{"formula": "In2At3", "sg": "I4_1/amd", "xc": "PET-MAD-S 1.6 (machine-learned potential)", "unit cell volume [Å³]": 835.2, "number of formula units Z": 4}
{"formula": "Rh3PtNi2Al6", "sg": "P4mm", "xc": "PET-OMat-S (machine-learned potential)", "cell volume V [Å³]": 159.0, "number of atoms in the cell": 12, "volume per atom [Å³]": 13.25}
{"formula": "In3Ga2AlAs6", "sg": "P3m1", "xc": "PET-MAD-S 1.6 (machine-learned potential)", "unit-cell volume (24 atoms) [Å³]": 614.9}
{"formula": "Au2HgSiSe2Te2", "sg": "Fmm2", "xc": "LDA", "conventional cell volume (32 atoms) [Å³]": 859.1}
{"formula": "Li2TlCl3", "sg": "P-4m2", "xc": "r2SCAN+rVV10", "volume of the conventional unit cell (6 atoms) [Å³]": 135.1}
{"formula": "YInW2N6", "sg": "P21/m", "xc": "r2SCAN", "conventional cell volume (40 atoms) [Å³]": 544.4}
{"formula": "Ti3Se5S", "sg": "P31m", "xc": "r2SCAN+D3(BJ)", "volume of the conventional unit cell (9 atoms) [Å³]": 192.6}
{"formula": "LuWO4", "sg": "Cmmm", "xc": "r2SCAN-L", "conventional cell volume [Å³]": 152.3, "number of formula units Z": 2}
{"formula": "Sm2Ni2In", "sg": "Cmmm", "xc": "r2SCAN", "cell volume [Å³]": 212.4, "number of formula units Z": 2}
{"formula": "AuO4I", "sg": "I-42m", "xc": "PBE+D3(BJ)", "remark": "doubtful", "unit cell volume [Å³]": 192.5, "number of atoms in the cell": 12, "volume per atom [Å³]": 16.05}
{"formula": "NiCu", "sg": "Pm-3m", "xc": "revTPSS", "unit-cell volume [Å³]": 21.50, "number of atoms in the cell": 2, "volume per atom [Å³]": 10.75}
{"formula": "GaAlPSb", "sg": "Pmc2_1", "xc": "PBEsol", "volume of the conventional unit cell [Å³]": 193.9, "number of atoms in the cell": 8, "volume per atom [Å³]": 24.23}
{"formula": "Sr2(CO3)2Cl", "sg": "C2/m", "xc": "r2SCAN", "cell volume V [Å³]": 317.5, "number of atoms in the cell": 22}
{"formula": "Ti2Ga", "sg": "P6_3/mmc", "xc": "MACE-MPA-0 (machine-learned potential)", "unit cell volume (Z = 2) [Å³]": 97.51, "volume per atom [Å³]": 16.25}
{"formula": "V2Mo2Al3", "sg": "R-3m", "xc": "PET-OMAD-S (machine-learned potential)", "volume of the conventional unit cell (hexagonal axes) [Å³]": 299.5, "number of atoms in the cell": 21, "volume per atom [Å³]": 14.26}
{"formula": "Cs2SnSe3", "sg": "C2/m", "xc": "LDA", "unit cell volume (Z = 4) [Å³]": 890.6}